Simulation summary

Task: estimate the r²SCAN+rVV10 result for Cl1 I2 Sc1 [C2/m].
Answer: volume of the unit cell 567.7 Å³ and number of formula units Z 4

Q: What does DFT (LDA) give for nickeline (NiAs) [P63/mmc]?
A: The cell volume is 54.01 Å³ and the number of atoms in the cell is 4.

Task: estimate the PET-OMAD-S (machine-learned potential) result for Cu1 Ga1 Zn1 [Pmmm].
Answer: unit cell volume (3 atoms) 46.37 Å³

Q: What does DFT-r2SCAN give for Zr2CN [R-3m]?
A: The volume of the conventional unit cell (hexagonal axes) is 150.8 Å³, the number of formula units Z is 3 and the volume per atom is 12.57 Å³.

Task: estimate the PET-OMat-S (machine-learned potential) result for TaMn2 [P63/mmc].
Answer: unit cell volume 157.0 Å³ and number of formula units Z 4

Q: What does DFT-r2SCAN give for Mg1 S1 [F-43m]?
A: The unit cell volume is 181.5 Å³ and the number of atoms in the cell is 8.

Q: What does MACE-MPA-0 (machine-learned potential) give for Bi1 Sb2 Sr2 [Immm]?
A: The cell volume (10 atoms) is 342.9 Å³.

Task: estimate the DFT-r2SCAN result for rock-salt CoC.
Answer: cell volume 63.12 Å³ and number of atoms in the cell 8

Task: estimate the DFT (LDA) result for Hf4AlSnC2 [P-6m2].
Answer: unit-cell volume (8 atoms) 130.3 Å³

Task: estimate the DFT-r2SCAN result for Ba3(BO3)As [P63/mmc].
Answer: conventional cell volume 369.1 Å³ and number of formula units Z 2

Task: estimate the DFT-PBEsol result for H1 Se1 Y1 [P-6m2].
Answer: unit cell volume (Z = 1) 47.81 Å³

Task: estimate the PET-OMat-S (machine-learned potential) result for Co1 Cu1 Pt1 Sc1 [Pmmm].
Answer: conventional cell volume (4 atoms) 56.92 Å³

Task: estimate the DFT-PBE result for sulvanite Cu3NbS4 [P-43m].
Answer: conventional cell volume (8 atoms) 170.5 Å³ and volume per atom 21.31 Å³

Q: What does DFT-r2SCAN give for C1 Sn1 Ti2 [Ama2]?
A: The volume of the unit cell (16 atoms) is 300.4 Å³ and the volume per atom is 18.77 Å³.

Q: What does MACE-MPA-0 (machine-learned potential) give for B2 Ce2 Ir1 Rh5 [I4/mmm]?
A: The cell volume V (Z = 2) is 302.5 Å³.

Q: What does DFT-r2SCAN give for Al2 Fe3 Th1 [P6/mmm]?
A: The unit-cell volume is 98.52 Å³, the number of formula units Z is 1 and the volume per atom is 16.42 Å³.

Q: What does DFT-PBEsol give for La1 Mg3 [P63/mmc]?
A: The unit-cell volume (8 atoms) is 213.2 Å³ and the volume per atom is 26.65 Å³.

Q: What does DFT-r2SCAN give for Al1 Ga1 Mn4 [Cmmm]?
A: The volume of the unit cell is 136.0 Å³ and the number of formula units Z is 2.

Task: estimate the WC result for NbMoSi4 [Cmmm].
Answer: unit cell volume 167.7 Å³ and number of atoms in the cell 12

Task: estimate the rVV10 result for Al1 Cu1 Ga1 [F-43m].
Answer: unit cell volume (12 atoms) 198.6 Å³

Task: estimate the r²SCAN+U result for Mg1 Ni1 O8 W2 [P1].
Answer: unit cell volume 135.6 Å³, number of atoms in the cell 12 and volume per atom 11.30 Å³

Task: estimate the PET-OMAD-S (machine-learned potential) result for WC-type VN [P-6m2].
Answer: cell volume (2 atoms) 16.66 Å³ and volume per atom 8.328 Å³

Task: estimate the DFT-r2SCAN result for Hf1 N4 Pu1 Sr2 [P2/m].
Answer: unit cell volume (Z = 1) 122.8 Å³

Task: estimate the DFT-PBE result for Al1 Ga1 In4 N6 [Cm].
Answer: volume of the unit cell (24 atoms) 342.4 Å³

Task: estimate the MS0 result for Cu1 Pd2 Zr1 [I4/mmm].
Answer: volume of the unit cell 122.2 Å³ and number of atoms in the cell 8

Q: What does PET-OMat-S (machine-learned potential) give for Sn3 Y2 [Cmcm]?
A: The cell volume V (20 atoms) is 572.3 Å³.

Task: estimate the MACE-MPA-0 (machine-learned potential) result for Br4 Cs2 Mn1 [I4/mmm] (remark: not the ground state).
Answer: unit cell volume 554.5 Å³, number of formula units Z 2 and volume per atom 39.61 Å³

Task: estimate the DFT-r2SCAN result for Ga3 Mo1 Zr1 [Cm].
Answer: unit-cell volume (160 atoms) 2696 Å³

Q: What does DFT (LDA) give for Al2NP [P3m1]?
A: The volume of the conventional unit cell is 58.84 Å³, the number of formula units Z is 1 and the volume per atom is 14.71 Å³.

Q: What does DFT-PBEsol give for Mo1 W1 [P2/m]?
A: The unit cell volume is 93.24 Å³ and the number of formula units Z is 3.

Q: What does MACE-MPA-0 (machine-learned potential) give for Nb3 Zr1 [P2/m]?
A: The cell volume V is 77.56 Å³, the number of formula units Z is 1 and the volume per atom is 19.39 Å³.

Task: estimate the DFT-r2SCAN result for O11 Sb2 Ti4 [C2/m].
Answer: unit cell volume (Z = 2) 410.9 Å³ and volume per atom 12.08 Å³